Within r²SCAN+U, Al2NiLi3O6 (P-1, triclinic) is found to have a convex hull distance ΔE_hull of 2 meV/atom and a ρ_calc of 3.91 g/cm^3.
Within r²SCAN, ZrGaCuSe3 (Cmcm, orthorhombic) is found to have a convex hull distance ΔE_hull of 135 meV/atom, an energy of cohesion of 4.22 eV atom⁻¹ and a ρ_calc of 5.78 g/cm^3.
Within r²SCAN+U, Bi5CoFe4O15 (P1) is found to have a convex hull distance ΔE_hull of 22 meV/atom, a ρ_calc of 8.36 g/cm^3 and a formation enthalpy with spin-orbit coupling of -1.376 eV atom⁻¹.
ScCuF5 (C2/c, monoclinic) was studied in r²SCAN+U, where its convex hull distance ΔE_hull equals 31 meV/atom and its ρ_calc equals 3.76 g/cm^3.
MgTe (R-3m) was studied in r²SCAN+rVV10, where its convex hull distance ΔE_hull equals 71 meV/atom, its energy of cohesion equals 3.12 eV atom⁻¹, its ρ_calc equals 3.81 g/cm^3 and its formation enthalpy with spin-orbit coupling equals -0.949 eV atom⁻¹. Measurements on MgTe (phase not stated) find a cohesive energy of 2.86 eV per atom (heats of formation) and a formation enthalpy of -209.3 kJ/mol (298.15 K). Measurements on MgTe (wurtzite, P63mc) find a density of 3.85 g/cm³.
TaCeLaN4 (Cmcm, orthorhombic) was studied in r²SCAN, where its convex hull distance ΔE_hull equals 40 meV/atom, its energy of cohesion equals 6.54 eV atom⁻¹, its ρ_calc equals 8.37 g/cm^3 and its formation enthalpy with spin-orbit coupling equals -1.543 eV atom⁻¹.
Within r²SCAN, sodium tetrahydroxyborate (P2_12_12_1, orthorhombic) is found to have a convex hull distance ΔE_hull of 0.0 meV/atom, an energy of cohesion of 4.42 eV atom⁻¹ and a ρ_calc of 2.08 g/cm^3. Measurements on NaB(OH)4 (triclinic, P-1) find a density of 1.905 g/cm³ (298 K).
C15H12BrNO (P21) was studied in r²SCAN+rVV10, where its convex hull distance ΔE_hull equals 232 meV/atom, its energy of cohesion equals 5.15 eV atom⁻¹ and its ρ_calc equals 1.67 g/cm^3.